[r2SCAN+rVV10] NiAl (110)/Al-ended 312 MAX-type Ti₃AlC₂ (0001): ideal work of separation = 2.93 J/m^2, effective work of adhesion min(W_sep, 2γ_metal) = 2.93 J/m^2, contact angle θ = 62 degrees, equilibrium interfacial distance d0 = 2.08 Å
[r2SCAN+rVV10] P2₁/c Ba₃P₁₄ (011)/P6₃/mmc WS₂ (0001): ideal work of separation = 0.00795 J/m^2, d_min (film–substrate) = 3.28 Å, dipole-induced potential shift at the interface = -0.133 eV
[r2SCAN+rVV10] I4/mcm Hf₂Ge (101)/C2/m TaAs₂ (201̄), coincidence cell 2: ideal work of separation = 2.73 J/m^2, d_min (film–substrate) = 2.53 Å, contact potential difference V_CPD = -1.59 eV
[r2SCAN+rVV10] Pd(111) on Al2O3(0001) (corundum structure) (remark: this method failed a lab check: a work of adhesion's change between two substrates): ideal work of separation = 1.31 J/m^2, effective work of adhesion min(W_sep, 2γ_metal) = 1.31 J/m^2, contact angle θ = 108 degrees [lab value: Pd on Al2O3 (α): work of adhesion = 1 J/m² ((0001) face, liquid metal, in He, sessile drop contact angle)]
[r2SCAN+rVV10] P4̄m2 Si₃Ge (110) [diamond structure (100)]/P6₃/mmc MoSe₂ (0001): ideal work of separation = 0.356 J/m^2, d_min (film–substrate) = 2.50 Å, dipole-induced potential shift at the interface = 0.393 eV
[r2SCAN+rVV10] Pmmn Cu₃Al (100)/P3̄1m Ta₂N (0001): ideal work of separation = 4.37 J/m^2, d_min (film–substrate) = 2.53 Å, contact potential difference V_CPD = -0.02 eV
[r2SCAN+rVV10] Fm3̄m K₂Te (110)/I4̄2d CuGaSe₂ (110): ideal work of separation = 0.562 J/m^2, d_min (film–substrate) = 2.69 Å, dipole-induced potential shift at the interface = -2.25 eV
[r2SCAN+rVV10] P2₁3 CoSi (111)/Pnma BaI₂ (001) (remark: this method failed a lab check: work of separation): ideal work of separation = 0.859 J/m^2
[r2SCAN+rVV10] Sb(0001) on LaScO3(100) (orthorhombic perovskite structure) (remark: this method failed a lab check: a work of adhesion's change between two substrates): ideal work of separation = 0.410 J/m^2, effective work of adhesion min(W_sep, 2γ_metal) = 0.410 J/m^2
[r2SCAN+rVV10] Fm3̄m Au (110)/F4̄3m BAs (110) (remark: this method failed a lab check: work of separation): ideal work of separation = 1.60 J/m^2
[r2SCAN+rVV10] Fm-3m Pt(100) on R-3c LaCuO3(01-12), fit 3: ideal work of separation = 3.15 J/m^2, d_min (film–substrate) = 2.02 Å, contact potential difference V_CPD = -0.520 eV
[r2SCAN+rVV10] R3̄m RbSmO₂ (0001)/Cmcm BaPdS₂ (110): ideal work of separation = 0.31 J/m^2, d_min (film–substrate) = 3.06 Å, dipole-induced potential shift at the interface = -1.24 eV
[r2SCAN+rVV10] Fd-3m ScNi2(110) on P212121 KAs(001) (remark: this method failed a lab check: work of separation): ideal work of separation = 2.10 J/m^2
[r2SCAN+rVV10] P4/nbm BaAl₂Te₄ (100)/I4/mmm Bi₂O₂Se (112): ideal work of separation = 0.25 J/m^2, d_min (film–substrate) = 3.14 Å, dipole-induced potential shift at the interface = 0.28 eV
[r2SCAN+rVV10] Fm3̄m TiN (100)/I4/mmm Rb₂HgO₂ (001), coincidence cell 2 (remark: this method failed a lab check: work of separation): ideal work of separation = 0.375 J/m^2
[r2SCAN+rVV10] C2/m TaSb₂ (101̄)/Pnnm RuAs₂ (010) (remark: this method failed a lab check: work of separation): ideal work of separation = 0.96 J/m^2
[r2SCAN+rVV10] I4̄2m Cu₂ZnGeS₄ (110)/P1̄ In₄Sn₃O₁₂ (001): ideal work of separation = 1.00 J/m^2, d_min (film–substrate) = 1.97 Å, dipole-induced potential shift at the interface = -0.04 eV
[r2SCAN+rVV10] P6₃/mmc C (0001)/Fm3̄m NdTe (100): ideal work of separation = 0.58 J/m^2, d_min (film–substrate) = 2.69 Å, contact potential difference V_CPD = 1.34 eV
[r2SCAN+rVV10] F4̄3m BAs (110)/Pnma CaSnO₃ (001): ideal work of separation = 2.53 J/m^2, d_min (film–substrate) = 1.41 Å, dipole-induced potential shift at the interface = 1.82 eV
[r2SCAN+rVV10] P63mc Ru7B3(11-20) on P21/c Pt5Se4(001): ideal work of separation = 2.64 J/m^2, d_min (film–substrate) = 2.20 Å, contact potential difference V_CPD = -0.57 eV
[r2SCAN+rVV10] P4/mmm TiAl (110)/I4/mcm Ni₂B (101): ideal work of separation = 4.22 J/m^2, d_min (film–substrate) = 2.22 Å, contact potential difference V_CPD = -0.78 eV
[r2SCAN+rVV10] P4₂/mnm TaO₂ (100)/I4/mmm Sr₄As₂O (001) (remark: this method failed a lab check: work of separation): ideal work of separation = 1.21 J/m^2
[r2SCAN+rVV10] I4₁22 CdAs₂ (100)/Fm3̄m CaO (100): ideal work of separation = 0.489 J/m^2, d_min (film–substrate) = 2.24 Å, dipole-induced potential shift at the interface = 1.31 eV
[r2SCAN+rVV10] C2/m As₂Te₃ (001)/P3̄m1 La₂O₃ (011̄1): ideal work of separation = 0.49 J/m^2, d_min (film–substrate) = 3.00 Å, dipole-induced potential shift at the interface = 0.62 eV
[r2SCAN+rVV10] Cu (111)/rock salt-type HfN (001): ideal work of separation = 2.86 J/m^2, effective work of adhesion min(W_sep, 2γ_metal) = 2.86 J/m^2, contact angle θ = 57 degrees, equilibrium interfacial distance d0 = 2.36 Å
[r2SCAN+rVV10] Hf (0001)/β-YF3-type YF₃ (010) (remark: this method failed a lab check: a work of adhesion's change between two substrates): ideal work of separation = 0.91 J/m^2, effective work of adhesion min(W_sep, 2γ_metal) = 0.91 J/m^2, contact angle θ = 125 degrees
[r2SCAN+rVV10] Fddd Sc₂Te₃ (001)/Fm3̄m K₂Te (110): ideal work of separation = 0.56 J/m^2, d_min (film–substrate) = 2.83 Å, dipole-induced potential shift at the interface = 1.05 eV
[r2SCAN+rVV10] Immm Ti3B4(001) on R-3m YOF(0001) (remark: this method failed a lab check: work of separation): ideal work of separation = 0.939 J/m^2
[r2SCAN+rVV10] P4₂/mnm IrO₂ (101)/P6₃mc BeO (101̄0) (remark: this method failed a lab check: work of separation): ideal work of separation = 2.09 J/m^2
[r2SCAN+rVV10] Fd3̄m HfMo₂ (111)/P4₂/mnm GeO₂ (101) (remark: this method failed a lab check: work of separation): ideal work of separation = 5.34 J/m^2
[r2SCAN+rVV10] Pbam PbZrO₃ (011)/P6₃/mmc MoTe₂ (0001): ideal work of separation = 0.31 J/m^2, d_min (film–substrate) = 2.91 Å, dipole-induced potential shift at the interface = 0.05 eV
[r2SCAN+rVV10] F4̄3m CdSe (110)/P6₃mc BeO (112̄0): ideal work of separation = 0.21 J/m^2, d_min (film–substrate) = 2.77 Å, dipole-induced potential shift at the interface = 0.04 eV